TcAs (P213); DFT (r2SCAN); total magnetic moment 0.00 μB/formula unit
Sc3Co2Ni (P4/mmm); DFT (r2SCAN); magnetic moment 0.86 μB/formula unit
VCr2Ga2 (C2/m); DFT (r2SCAN); net magnetisation 0.00 μB per formula unit
KCuMnSe2 (Cccm); DFT-PBE; magnetic moment 0.00 μB/formula unit
KBa2Nb4O12 (I4/mmm); DFT (r2SCAN); net moment per formula unit 0.00 μB
Bi16Ni7MoO48 (C2/m); r²SCAN+U (remark: the magnetic order is undecided); net moment per formula unit 1.99 μB
NaFeAs2O7 (P21); r²SCAN+U; total spin moment per formula unit 0.00 μB
ScTaRuFe (P4mm); RPBE; net moment per formula unit 0.14 μB